FeCo3Hf2 (space group R-3m) was studied in PBEsol+DMFT, where its Sommerfeld constant equals 39.696 mJ/(mol K²).